Computed values

molybdenum(III) fluoride [#167] was studied in DFT-r2SCAN, where its net magnetization μ_0M due to spin canting equals 33.3 mT.